Task: estimate the r2SCAN result for Ba3Pt2Zn2 (Immm).
Answer: volume of the conventional unit cell 406.6 Å³, number of formula units Z 2 and volume per atom 29.04 Å³

Q: What does HSE06+D3 give for I2Sr2Te (R-3m)?
A: The volume of the conventional unit cell (hexagonal axes, 15 atoms) is 643.8 Å³.

Task: estimate the PET-OMAD-S (machine-learned potential) result for InGa2P2Sb (Cm).
Answer: volume of the conventional unit cell 291.6 Å³ and number of atoms in the cell 12

Task: estimate the r2SCAN+rVV10 result for As2CdSn2 (P21).
Answer: volume of the conventional unit cell 1757 Å³ and number of formula units Z 12